When Li₃Sr₂YbBiSb₂ (No. 38) is calculated with r²SCAN+rVV10, the electrons per atom (filled shells, Yb 5d) is 1.7, the electrons per atom (filled shells, Yb 4f) is 13.9, the band centre from the valence band top (filled shells, Yb 4f) is -0.08 eV, the electrons per atom (filled shells, Bi 6s) is 1.7, the band centre from the valence band top (filled shells, Bi 6s) is -11.18 eV and the electrons per atom (filled shells, Bi 6p) is 4.6.
We ran HSE06 hybrid DFT on VS₂ (No. 160) and found that its computed least direct gap is 0.93 eV.
We ran r²SCAN with HSE06's shift on zinc indium magnesium oxide glass (Zn₀.₇In₀.₁₇Mg₀.₁₃O₁.₀₈₅) (remark: a learned potential made the glass) and found that its refractive index at 633 nm is 2.056.
We ran vdW-DF-cx on LaCl₂I (No. 166) and found that its bulk modulus is 26 GPa.
We ran HSE06 hybrid DFT on Na₂Mg₂O₃ (No. 14) and found that its computed least direct gap is 4.23 eV and its computed band gap with spin-orbit coupling is 4.22 eV.
We ran r2SCAN meta-GGA on La₈Ag₂Al (No. 12) (remark: metallic, and in good metals electrons carry most of the heat) and found that its bulk over shear modulus is 2.60, its longitudinal sound speed is 2.89 km/s, its transverse sound speed is 1.46 km/s, its mean sound speed is 1.64 km/s, its Debye temperature is 153 K and its minimum lattice thermal conductivity is 0.32 W/(m K).
When Sr₂NiPd₄Sn₃ (No. 115) is calculated with r2SCAN meta-GGA (remark: metallic, and in good metals electrons carry most of the heat), the bulk over shear modulus is 4.69, the longitudinal sound speed is 3.69 km/s, the transverse sound speed is 1.51 km/s, the mean sound speed is 1.70 km/s, the Debye temperature is 181 K and the minimum lattice thermal conductivity is 0.47 W/(m K).
When UBrCl₂ (No. 63) is calculated with r²SCAN+rVV10, the energy above hull is 9 meV/atom, the cohesive energy is 4.68 eV/atom, the density is 6.31 g/cm³ and the formation energy with spin-orbit coupling is -2.108 eV/atom. Measurements on UBrCl2 (phase not stated) find a formation enthalpy of -812.1 kJ/mol, or -2.104 eV/atom (single crystal, 298.15 K, solution calorimetry).